Simulation summary

At the r2SCAN+U level, Mn$_{2}$VWO$_{6}$ [P1, #1] shows a crystallographic density D$_{x}$ of 6.63 g/cm³ and an energy above the lowest-energy combination of other phases of 61 meV/atom.
According to HSE06, Rb2Er(SeO3)F3 [R3m] (remark: 4f levels left out) has a theoretical E$_{g}$ (direct) of 6.46 eV.
At the r2SCAN+rVV10 level, Au$_{3}$NbTe$_{4}$ [P$\bar{4}$3m, #215] shows a theoretical change in the smallest direct energy gap per unit volumetric strain of 0.14 eV and a hydrostatic bulk modulus of 33.5 GPa.
According to r²SCAN, ScZr$_{2}$In [I4/mmm, #139] (species: O2, start: crystal) (remark: the crystal is unstable) has an energy released on O$_{2}$ uptake of 13.73 eV per molecule.
According to HSE06 on a learned potential's paths, Na diffusion via vacancies in Na$_{2}$Ho$_{2}$B$_{2}$TeO$_{10}$ [P2$_{1}$/c, #14] (ion charge: 1, path: the easiest) has a migration energy of 0.75 eV.
According to r2SCAN+rVV10 with HSE06 band edges, cubic AlAs(100) with a monoclinic Al$_{2}$O$_{3}$(100) overlayer has a valence-band offset (Al$_{2}$O$_{3}$ minus AlAs) of -3.86 eV and a conduction-band offset (Al$_{2}$O$_{3}$ minus AlAs) of 0.798 eV.
According to HSE06, Rb$_{2}$VI$_{5}$Br [Fmm2, #42] has a theoretical band gap of 0.37 eV.
At the r²SCAN level, a $\mathrm{Bi_{Si}}$-$\mathrm{C_{i}}$ pair in diamond cubic Si (remark: at or just beyond a band edge in HSE06) shows a charge-state transition level (+2/+1) referenced to the VBM of -0.16 eV.
According to HSE06+SOC, In0.125Al0.875As0.5625Sb0.4375/Al0.8125Ga0.1875As0.375Sb0.625 on InP(001) has a conduction-band offset (Al$_{0.8125}$Ga$_{0.1875}$As$_{0.375}$Sb$_{0.625}$ minus In$_{0.125}$Al$_{0.875}$As$_{0.5625}$Sb$_{0.4375}$) of 0.056 eV, a valence-band offset (In$_{0.125}$Al$_{0.875}$As$_{0.5625}$Sb$_{0.4375}$ minus Al$_{0.8125}$Ga$_{0.1875}$As$_{0.375}$Sb$_{0.625}$) of -0.199 eV, a theoretical bandgap of In$_{0.125}$Al$_{0.875}$As$_{0.5625}$Sb$_{0.4375}$ of 1.556 eV and a theoretical bandgap of Al$_{0.8125}$Ga$_{0.1875}$As$_{0.375}$Sb$_{0.625}$ of 1.413 eV.
At the r2SCAN+U+rVV10 level, Tl$_{2}$CuCoO$_{4}$ [Fddd, #70] shows an average on-site plus induced spin moment μ$_{s}$ per Co of 2 μB.
At the r²SCAN level, AgCO2N6 [P2/c] shows a V/N of 12.2 Å^3/atom.
According to HSE06+D3, alpha-KrF$_{2}$ (at 4 GPa) has a softest optical mode frequency at q = 0 (negative if unstable) of 180.0 cm⁻¹.